Computed values

[DFT-r2SCAN] dirhodium trioxide(III): unit cell volume = 414.4 Å³, number of atoms in the cell = 40